First-principles data

crystal	symmetry	theory	reflectance at 450 nm [%]	reflectance at 550 nm [%]	reflectance at 633 nm [%]	reflectance at 650 nm [%]
La1 Ru1 Zn11	C2/m, no. 12	DFT-r2SCAN	60	58	58	58